Calculated properties

Calculations on Ru2InSn (P4/mmm) with r2SCAN yield a 5s orbital population per Sn atom (occupied states) of 1.1, an occupied Sn 5s band center relative to the Fermi level of -8.61 eV, a 5p orbital population per Sn atom (occupied states) of 2.4 and an occupied Sn 5p band center relative to the Fermi level of -4.24 eV.

Calculations on Ti4TaIr (C2/m) with r2SCAN yield a 3d orbital population per Ti atom (occupied states) of 2.9, an occupied Ti 3d band center relative to the Fermi level of -1.55 eV, a 5d orbital population per Ta atom (occupied states) of 4.2, an occupied Ta 5d band center relative to the Fermi level of -1.90 eV, a 5d orbital population per Ir atom (occupied states) of 7.9 and an occupied Ir 5d band center relative to the Fermi level of -3.70 eV.

With r2SCAN, we obtain for Mn4AlSnC2 (P-6m2) a 3d orbital population per Mn atom (occupied states) of 5.6, an occupied Mn 3d band center relative to the Fermi level of -3.04 eV, a 3p orbital population per Al atom (occupied states) of 2.4, an occupied Al 3p band center relative to the Fermi level of -3.69 eV, a 5s orbital population per Sn atom (occupied states) of 1.5 and an occupied Sn 5s band center relative to the Fermi level of -8.01 eV.

Calculations on MgNiGe (I4/mmm) with r2SCAN yield a 3d orbital population per Ni atom (occupied states) of 9.0, an occupied Ni 3d band center relative to the Fermi level of -2.14 eV, a 4s orbital population per Ge atom (occupied states) of 1.6, an occupied Ge 4s band center relative to the Fermi level of -9.03 eV, a 4p orbital population per Ge atom (occupied states) of 3.7 and an occupied Ge 4p band center relative to the Fermi level of -3.33 eV.

Calculations on C13H12ClNO (P2_1) with r2SCAN+rVV10 yield a 2p orbital population per N atom (occupied states) of 3.5, a band center ε_2p − E_VBM of occupied N states of -6.62 eV, a 3p orbital population per Cl atom (occupied states) of 5.7 and a band center ε_3p − E_VBM of occupied Cl states of -0.68 eV.

Calculations on Mg4In2Ga3 (C2/m) with r2SCAN yield a 5s orbital population per In atom (occupied states) of 1.4, an occupied In 5s band center relative to the Fermi level of -5.39 eV, a 5p orbital population per In atom (occupied states) of 2.6, an occupied In 5p band center relative to the Fermi level of -3.30 eV, a 4s orbital population per Ga atom (occupied states) of 1.5 and an occupied Ga 4s band center relative to the Fermi level of -5.74 eV.

With r2SCAN, we obtain for (NH4)2NaRh(NO2)6 (Fm-3) a 4d orbital population per Rh atom (occupied states) of 7.7, a band center ε_4d − E_VBM of occupied Rh states of -2.15 eV, a 2p orbital population per N atom (occupied states) of 3.0, a band center ε_2p − E_VBM of occupied N states of -7.49 eV, a 1s orbital population per H atom (occupied states) of 0.4 and a band center ε_1s − E_VBM of occupied H states of -8.13 eV.

With r2SCAN, we obtain for Sc8C4O (R-3m) a 3d orbital population per Sc atom (occupied states) of 1.7, an occupied Sc 3d band center relative to the Fermi level of -1.96 eV, a 2p orbital population per C atom (occupied states) of 3.5, an occupied C 2p band center relative to the Fermi level of -2.07 eV, a 2p orbital population per O atom (occupied states) of 5.0 and an occupied O 2p band center relative to the Fermi level of -5.19 eV.

With r2SCAN, we obtain for WPt6Ga (P4/mmm) a 4p orbital population per Ga atom (occupied states) of 2.2 and an occupied Ga 4p band center relative to the Fermi level of -5.20 eV.

Calculations on CuPtSbS3 (P2_12_12_1) with r2SCAN yield a 5p orbital population per Sb atom (occupied states) of 2.5, a 3p orbital population per S atom (occupied states) of 4.6 and a band center ε_3p − E_VBM of occupied S states of -4.13 eV.

Calculations on LaPuNI2Br (C2/m) with r2SCAN+rVV10 yield a 5f orbital population per Pu atom (occupied states) of 5.2, a band center ε_5f − E_VBM of occupied Pu states of -0.91 eV, a 2p orbital population per N atom (occupied states) of 3.9, a band center ε_2p − E_VBM of occupied N states of -2.72 eV, a 5p orbital population per I atom (occupied states) of 5.2 and a band center ε_5p − E_VBM of occupied I states of -2.93 eV.

With r2SCAN, we obtain for BaSnO3 (Pnma) a 2p orbital population per O atom (occupied states) of 5.1 and a band center ε_2p − E_VBM of occupied O states of -1.41 eV.

With r2SCAN+rVV10, we obtain for C2H6AlCl3Se (Pbcm) a 3p orbital population per Cl atom (occupied states) of 5.5 and a band center ε_3p − E_VBM of occupied Cl states of -1.64 eV.

Calculations on Y4SbAs2P (P2/m) with r2SCAN+rVV10 yield a 4d orbital population per Y atom (occupied states) of 1.9, a 5s orbital population per Sb atom (occupied states) of 1.5, an occupied Sb 5s band center relative to the Fermi level of -9.08 eV, a 5p orbital population per Sb atom (occupied states) of 3.8, an occupied Sb 5p band center relative to the Fermi level of -2.13 eV and a 4s orbital population per As atom (occupied states) of 1.5.

Calculations on TiNiRuPt (Pmmm) with r2SCAN yield a 5d orbital population per Pt atom (occupied states) of 8.9 and an occupied Pt 5d band center relative to the Fermi level of -4.16 eV.

Calculations on C8H4Cu3N7 (C2/c) with r2SCAN+rVV10 yield a 3d orbital population per Cu atom (occupied states) of 9.6, a band center ε_3d − E_VBM of occupied Cu states of -1.43 eV, a 2p orbital population per C atom (occupied states) of 2.5, a band center ε_2p − E_VBM of occupied C states of -5.57 eV, a 2p orbital population per N atom (occupied states) of 3.3 and a band center ε_2p − E_VBM of occupied N states of -5.37 eV.

With r2SCAN, we obtain for ThRhSi3 (I4mm) a 6d orbital population per Th atom (occupied states) of 2.8, an occupied Th 6d band center relative to the Fermi level of -3.78 eV, a 5f orbital population per Th atom (occupied states) of 0.7, an occupied Th 5f band center relative to the Fermi level of -2.08 eV, a 4d orbital population per Rh atom (occupied states) of 8.4 and an occupied Rh 4d band center relative to the Fermi level of -3.83 eV.

Calculations on La4GdSe5 (R-3m) with r2SCAN+rVV10 yield a 5d orbital population per La atom (occupied states) of 2.1, a 4f orbital population per La atom (occupied states) of 0.2, an occupied La 4f band center relative to the Fermi level of -2.24 eV, a 5d orbital population per Gd atom (occupied states) of 2.1, a 4f orbital population per Gd atom (occupied states) of 7.1 and an occupied Gd 4f band center relative to the Fermi level of -6.21 eV.

With r2SCAN+U, we obtain for SrCaMnRuO6 (P2_1) a 3d orbital population per Mn atom (occupied states) of 4.9, an occupied Mn 3d band center relative to the Fermi level of -4.43 eV, a 4d orbital population per Ru atom (occupied states) of 5.6, an occupied Ru 4d band center relative to the Fermi level of -4.82 eV, a 2p orbital population per O atom (occupied states) of 5.1 and an occupied O 2p band center relative to the Fermi level of -3.72 eV.

Calculations on Mg3Zr2Ga3 (Pmmm) with r2SCAN yield a 4d orbital population per Zr atom (occupied states) of 3.6, an occupied Zr 4d band center relative to the Fermi level of -1.82 eV, a 4s orbital population per Ga atom (occupied states) of 1.3, an occupied Ga 4s band center relative to the Fermi level of -6.55 eV, a 4p orbital population per Ga atom (occupied states) of 2.6 and an occupied Ga 4p band center relative to the Fermi level of -2.72 eV.

Calculations on YCuSnSe2S (Cmcm) with r2SCAN yield a 4d orbital population per Y atom (occupied states) of 1.9, a 3d orbital population per Cu atom (occupied states) of 9.7, a band center ε_3d − E_VBM of occupied Cu states of -2.04 eV, a 5s orbital population per Sn atom (occupied states) of 1.9, a band center ε_5s − E_VBM of occupied Sn states of -5.94 eV and a 5p orbital population per Sn atom (occupied states) of 1.5.

With r2SCAN, we obtain for RuTeSe (P21/c) a 4p orbital population per Se atom (occupied states) of 4.3 and a band center ε_4p − E_VBM of occupied Se states of -4.07 eV.

Calculations on MgBeS2 (Cm) with r2SCAN yield a 3p orbital population per S atom (occupied states) of 5.0 and a band center ε_3p − E_VBM of occupied S states of -2.03 eV.

Calculations on HfTiFe2Ir2Al2 (P-4m2) with r2SCAN yield a 5d orbital population per Hf atom (occupied states) of 3.2, a band center ε_5d − E_VBM of occupied Hf states of -3.33 eV, a 3d orbital population per Ti atom (occupied states) of 2.8, a band center ε_3d − E_VBM of occupied Ti states of -2.63 eV, a 3d orbital population per Fe atom (occupied states) of 7.0 and a band center ε_3d − E_VBM of occupied Fe states of -1.43 eV.

Calculations on Ba2MgPd2Al (Ibam) with r2SCAN+rVV10 yield a 5p orbital population per Ba atom (occupied states) of 6.0, an occupied Ba 5p band center relative to the Fermi level of -14.12 eV, a 4d orbital population per Pd atom (occupied states) of 9.6, an occupied Pd 4d band center relative to the Fermi level of -3.30 eV, a 3p orbital population per Al atom (occupied states) of 2.4 and an occupied Al 3p band center relative to the Fermi level of -2.98 eV.

Calculations on RbTb2Ag3Te5 (Cmcm) with r2SCAN+rVV10 yield a 4p orbital population per Rb atom (occupied states) of 6.0, a band center ε_4p − E_VBM of occupied Rb states of -11.52 eV, a 4d orbital population per Ag atom (occupied states) of 9.9, a band center ε_4d − E_VBM of occupied Ag states of -4.46 eV, a 5d orbital population per Tb atom (occupied states) of 2.0 and a 5s orbital population per Te atom (occupied states) of 1.8.

Calculations on TiV(PO4)3 (R3c) with r2SCAN yield a 2p orbital population per O atom (occupied states) of 4.9 and a band center ε_2p − E_VBM of occupied O states of -3.02 eV.

Calculations on Sc4GaSiN2 (P-6m2) with r2SCAN yield a 3d orbital population per Sc atom (occupied states) of 1.7, an occupied Sc 3d band center relative to the Fermi level of -2.62 eV, a 4s orbital population per Ga atom (occupied states) of 1.3, an occupied Ga 4s band center relative to the Fermi level of -5.66 eV, a 4p orbital population per Ga atom (occupied states) of 2.3 and an occupied Ga 4p band center relative to the Fermi level of -1.90 eV.

Calculations on Sc6PtSb2 (P-62m) with r2SCAN yield a 3d orbital population per Sc atom (occupied states) of 1.9, an occupied Sc 3d band center relative to the Fermi level of -1.80 eV, a 5d orbital population per Pt atom (occupied states) of 8.9, an occupied Pt 5d band center relative to the Fermi level of -3.97 eV, a 5s orbital population per Sb atom (occupied states) of 1.6 and an occupied Sb 5s band center relative to the Fermi level of -10.17 eV.

Calculations on Sn2P2O7 (C2/c) with r2SCAN+rVV10 yield a 5s orbital population per Sn atom (occupied states) of 1.6, a band center ε_5s − E_VBM of occupied Sn states of -4.28 eV, a 5p orbital population per Sn atom (occupied states) of 1.2, a band center ε_5p − E_VBM of occupied Sn states of -4.37 eV, a 3p orbital population per P atom (occupied states) of 1.1 and a band center ε_3p − E_VBM of occupied P states of -6.91 eV.

Calculations on C7H9N3O4 (P-1) with r2SCAN+rVV10 yield a 2p orbital population per C atom (occupied states) of 2.6, a band center ε_2p − E_VBM of occupied C states of -4.99 eV, a 1s orbital population per H atom (occupied states) of 0.6, a band center ε_1s − E_VBM of occupied H states of -6.83 eV, a 2p orbital population per O atom (occupied states) of 4.5 and a band center ε_2p − E_VBM of occupied O states of -3.74 eV.

Calculations on CaNi3ZnC (P6/mmm) with r2SCAN yield a 3d orbital population per Ni atom (occupied states) of 8.8, an occupied Ni 3d band center relative to the Fermi level of -2.31 eV, a 3d orbital population per Zn atom (occupied states) of 10, an occupied Zn 3d band center relative to the Fermi level of -7.38 eV, a 2p orbital population per C atom (occupied states) of 3.6 and an occupied C 2p band center relative to the Fermi level of -5.49 eV.